Calculations on Sr2OsO6 in #225 with PBE yield a magnetic moment per formula unit of 0.00 μB. With r²SCAN, we obtain for ZrSe in I41md a total spin moment of 0.00 μB/formula unit. With r²SCAN+rVV10, we obtain for AgNO3 in #82 a net magnetic moment of 0.00 μB/formula unit. Calculations on two-layer pseudowollastonite (CaSiO3) in #15 with r²SCANh yield a magnetic moment per formula unit of 0.00 μB.